compound  symmetry  theory  result
Tb₂GeTaN₅  Cmc2₁, #36  r²SCAN  cell volume V 437.0 Å³; number of atoms in the cell 36
beta-tin-type InSb  I4̄m2, #119  PET-MAD-S 1.6 (machine-learned potential)  cell volume V (4 atoms) 110.2 Å³
CuGaC4PN3  R3m  LDA  cell volume V (hexagonal axes, 30 atoms) 619.4 Å³
KLiCdTe2  P3m1  r²SCAN  cell volume V (5 atoms) 160.7 Å³
La₃Zn₂Ga  Cmmm, #65  PET-OMat-S (machine-learned potential)  cell volume V (Z = 2) 320.5 Å³; volume per atom 26.70 Å³
reedmergnerite (NaSi₃BO₈)  -  HSEsol  cell volume V (26 atoms) 291.7 Å³; volume per atom 11.22 Å³
HfZr₂SiO₈  Pmm2, #25  GGA-PBE  cell volume V 131.5 Å³; number of atoms in the cell 12
BaPt2Sn  P63/mmc  r²SCAN  cell volume V 207.1 Å³; number of formula units Z 2
trigonal SbI₃  -  r²SCAN+rVV10  cell volume V (hexagonal axes) 988.1 Å³; number of formula units Z 6; volume per atom 41.17 Å³
La₂OSe₂  P2₁/c, #14  r²SCAN  cell volume V (Z = 4) 496.0 Å³
BiSe3  R3m  PBE+D4  cell volume V (hexagonal axes) 302.9 Å³; number of atoms in the cell 12; volume per atom 25.25 Å³
Sc₂AgGa  P4/mmm, #123  SG4  cell volume V 75.98 Å³; number of formula units Z 1
Mg3CdZn4Se8  P3m1  PET-OMAD-S (machine-learned potential)  cell volume V 391.3 Å³; number of formula units Z 1; volume per atom 24.46 Å³
Co3CuAl4  P4/mmm  MACE-MPA-0 (machine-learned potential)  cell volume V 95.29 Å³; number of atoms in the cell 8
La₃CoTe  Pnma, #62  r²SCAN+rVV10  cell volume V 585.0 Å³; number of atoms in the cell 20
Be  P6₃/mmc, #194  GGA-PBE  cell volume V 15.74 Å³; number of atoms in the cell 2